DFT results

Formula & Space group & Case & Functional & Result & lab value \\
\hline
PtZn2 & Immm & - & DFT-r2SCAN & computed fundamental gap including spin–orbit effects 0.00 eV & - \\
Y$_{2}$Ir$_{4}$ZnGa$_{3}$ & P$\bar{4}$m2, tetragonal & - & DFT-r2SCAN & computed fundamental gap including spin–orbit effects 0.00 eV & - \\
Te & P3$_{1}$21, trigonal & - & dielectric-dependent hybrid r2SCAN & computed spin-orbit-corrected bandgap E$_{g}$ 0.27 eV & Te (trigonal): band gap 0.33 eV (300 K, direct) \\
Sc$_{6}$SbP$_{3}$S$_{2}$ & C2/m, monoclinic & - & DFT-r2SCAN & computed fundamental gap including spin–orbit effects 0.00 eV & - \\
Cu9SbAs2S12 & I-42m & - & DFT-HSE06 & computed fundamental gap including spin–orbit effects 0.60 eV & - \\
NbTe$_{4}$ & P4/mcc, tetragonal & - & r2SCAN+rVV10 & computed fundamental gap including spin–orbit effects 0.00 eV & band gap 0 eV (metallic, no gap) \\
GeTeSe & P2$_{1}$/m, monoclinic & - & DFT-HSE06 & computed fundamental gap including spin–orbit effects 0.20 eV & - \\
Ca2AgGa6Sn & P-4m2 & - & DFT-r2SCAN & computed fundamental gap including spin–orbit effects 0.00 eV & - \\
Cu2Cd0.5Zn0.5GeS4 & Pmn21 & random alloy & DFT-HSE06 & computed fundamental gap including spin–orbit effects 1.73 eV; computed band gap bowing parameter -0.04 eV & - \\
MnNi2PdPt & P21/m & - & DFT-r2SCAN & computed fundamental gap including spin–orbit effects 0.00 eV & - \\
LiBa$_{3}$Re$_{2}$O$_{9}$ & P$\bar{3}$m1, trigonal & - & DFT-r2SCAN & computed fundamental gap including spin–orbit effects 0.00 eV & - \\
InP$_{1-x}$N$_{x}$ (x = 0.033) & P6$_{3}$mc, hexagonal & random-alloy phase & DFT-HSE06 & computed fundamental gap including spin–orbit effects 1.23 eV; computed band gap bowing parameter 6.51 eV & - \\
Mg0.5Zn0.5SiP2 & I-42d & random alloy & DFT-HSE06 & computed fundamental gap including spin–orbit effects 2.01 eV; computed band gap bowing parameter -0.07 eV & - \\
HfTiAs$_{2}$Te$_{2}$ & Imm2, orthorhombic & - & DFT-HSE06 & computed fundamental gap including spin–orbit effects 0.00 eV & - \\
BaGaSn3 & I4mm & - & DFT-r2SCAN & computed fundamental gap including spin–orbit effects 0.00 eV & - \\
Ba$_{2}$ZnSnTe$_{5}$ & Cmc2$_{1}$, orthorhombic & - & DFT-HSE06 & computed fundamental gap including spin–orbit effects 0.00 eV & - \\
Zr(IO$_{3}$)$_{4}$ & P4/n, tetragonal & - & r2SCAN+rVV10 & computed fundamental gap including spin–orbit effects 3.70 eV & - \\
PdGeTe & F-43m & - & DFT-HSE06 & computed fundamental gap including spin–orbit effects 0.00 eV & - \\
LaAu$_{4}$In$_{2}$ & I4/mmm, tetragonal & - & DFT-r2SCAN & computed fundamental gap including spin–orbit effects 0.00 eV & - \\
In2GePo & I-42d & - & DFT-HSE06 & computed fundamental gap including spin–orbit effects 0.00 eV & - \\
Y$_{2}$Ga$_{3}$Al$_{3}$(BO$_{3}$)$_{8}$ & P1, triclinic & - & DFT-HSE06 & computed fundamental gap including spin–orbit effects 7.12 eV & - \\
Ag$_{2}$PbInCl$_{8}$ & P2/m, monoclinic & - & r2SCAN+rVV10 & computed fundamental gap including spin–orbit effects 0.00 eV & - \\
Y2Rh3IrSi4 & P-4m2 & - & DFT-r2SCAN & computed fundamental gap including spin–orbit effects 0.00 eV & - \\
Ba$_{2}$AuInTe$_{5}$ & Cmc2$_{1}$, orthorhombic & - & r2SCAN+rVV10 & computed fundamental gap including spin–orbit effects 0.00 eV & - \\
Y$_{3.833}$Sc$_{2.167}$WO$_{12}$ & R$\bar{3}$, rhombohedral & random-alloy phase & DFT-HSE06 & computed fundamental gap including spin–orbit effects 4.58 eV & - \\
Sc$_{6}$SnSi$_{2}$ & Immm, orthorhombic & - & DFT-r2SCAN & computed fundamental gap including spin–orbit effects 0.00 eV & - \\
Ta2Fe3Sn & P63/mmc & - & DFT-r2SCAN & computed fundamental gap including spin–orbit effects 0.00 eV & - \\
YSbS & I4/mmm & - & DFT-HSE06 & computed fundamental gap including spin–orbit effects 0.00 eV & - \\
Ca$_{2}$MnPt$_{3}$Ga$_{4}$ & P$\bar{4}$m2, tetragonal & - & DFT-r2SCAN & computed fundamental gap including spin–orbit effects 0.00 eV & - \\
In$_{x}$Ga$_{1-x}$As (x = 0.489) & F$\bar{4}$3m, cubic & random-alloy phase & DFT-HSE06 & computed fundamental gap including spin–orbit effects 0.71 eV; computed band gap bowing parameter 0.54 eV & - \\
CuGa$_{3}$P$_{2}$Se$_{2}$ & P$\bar{4}$m2, tetragonal & temperature: 600, carriers: holes, doping: 19 & r2SCAN's bands with HSE06's correction to the gap (with spin-orbit coupling) & computed fundamental gap including spin–orbit effects 1.55 eV & - \\
Ba$_{2}$UCd$_{2}$As$_{4}$ & C2/m, monoclinic & - & r2SCAN+rVV10 & computed fundamental gap including spin–orbit effects 0.00 eV & - \\